* CuAgAsO4 (I-4, tetragonal): hybrid DFT (HSE06) largest absolute integrated magnetization in any Cu atomic sphere 0.76 μ_B
* Ba2ZnB2O6 (C2/m, monoclinic): DFT (r2SCAN) number of electrons in occupied 2p states per O atom 5.2, occupied O 2p band center relative to the valence band maximum -2.46 eV
* TiCo2In (Fm-3m): DFT (LDA) minimum optical phonon frequency ω_min at the Γ point (imaginary modes negative) 200.1 1/cm
* ScOF (Fddd), neutral F vacancy, 48-atom cell, from the pure elements: hybrid DFT (HSE06) defect formation enthalpy ΔHf 6.37 eV